Computed values

Task: estimate the rSCAN result for trigonal AlBNP (space group P3m1) (-0.5% axial strain in the [11-20] direction).
Answer: theoretical smallest direct gap 1.670 eV

Task: estimate the PBEsol result for dolomite C2CaMgO6 (external pressure of 3 GPa).
Answer: theoretical smallest direct gap 5.459 eV

Task: estimate the PBE result for tetragonal Hf2O8TiZr (space group P-42m) (-1.5% equibiaxial strain in (001)).
Answer: theoretical smallest direct gap 3.386 eV

Q: What does TPSS give for tetragonal AlAs2B (space group P-4m2) (-0.5% axial strain in the [100] direction)?
A: The theoretical smallest direct gap is 0.710 eV.

Q: What does B3LYP give for 2H-stannic sulfide (space group P-3m1) (-1% equibiaxial strain in (0001))?
A: The theoretical smallest direct gap is 3.096 eV.
In the lab, unstrained SnS2 (CdI2 type (C6), P-3m1) shows a smallest direct gap of 2.88 eV (direct transition, optical absorption).

Task: estimate the GW (G0W0@PBE) result for antifluorite diberyllium carbide (+0.8% axial strain in the [111] direction).
Answer: theoretical smallest direct gap 5.144 eV

Task: estimate the HSE06@PBE result for tetragonal BrCl2Cs3IK (space group P4/mmm) (+1.5% [001]/[100] shear strain).
Answer: theoretical smallest direct gap 5.119 eV

Task: estimate the GW (G0W0@PBE) result for LiZnP (space group F-43m).
Answer: theoretical smallest direct gap 2.437 eV